Computed values

Formula; Symmetry; Functional; Result
Si3 Ti2; P6_3/mmc, no. 194; LDA; "unit cell volume 157.5 Å³; number of atoms in the cell 10"
In1 K1 S2; C2/c, no. 15; r²SCAN+rVV10; unit-cell volume (Z = 16) 1774 Å³